Calculated properties

PBEsol on HSE06 bands + spin-orbit coupling run on CaIn₂P₂ [R3̄m, #166] (remark: doubtful) finished: hole mobility at 300 K (in the basal plane) = 137.6 cm²/(V s)